{"formula": "Hg3Se2Cl2", "sg": "I213", "xc": "r2SCAN+rVV10", "nearest neighbours (Hg–Se) [Å]": 2.54, "nearest neighbours (Hg–Cl) [Å]": 2.90}
{"formula": "Ba2LuUO6", "sg": "Fm-3m", "xc": "HSE06", "sizes of the largest moments within atomic spheres (U) [μB]": 0.87}
{"formula": "intermetallic Ni5GaAl2", "sg": "Cmmm", "xc": "r2SCAN", "formation energy [eV per atom]": -0.50}
{"formula": "Cmcm YGe (111)/Cmcm YSi (111) stack, lattice match 2", "xc": "r2SCAN+rVV10", "work of separation [J/m²]": 2.17, "shortest distance across [Å]": 2.60, "contact potential [eV]": 0.0980}
{"formula": "Sn5GeSe6", "sg": "C2/m", "xc": "r2SCAN+rVV10", "calculated band gap [eV]": 0.00}
{"formula": "intermetallic HfVPd14", "sg": "P4/mmm", "xc": "r2SCAN", "calculated band gap with spin-orbit coupling [eV]": 0.00}
{"formula": "magnesium germanium arsenide (MgGeAs2)", "sg": "I-42d", "case": "Ge_{Mg} center", "xc": "DD-RSH-CAM", "transition level above valence band (+2/+1) [eV]": 0.93, "transition level below conduction band (+2/+1) [eV]": 0.79, "transition level above valence band (+1/0) [eV]": 1.17, "transition level below conduction band (+1/0) [eV]": 0.55}
{"formula": "Th2N2Se", "sg": "P63/mmc", "xc": "r2SCAN", "energy above hull [meV/atom]": 13, "cohesive energy [eV/atom]": 6.99, "density [g/cm³]": 9.27, "formation energy with spin-orbit coupling [eV/atom]": -2.190, "expt.": "Th2N2Se (Ce2O2S type, P-3m1): density = 9.43 g/cm³ (X-ray density, X-ray diffraction)"}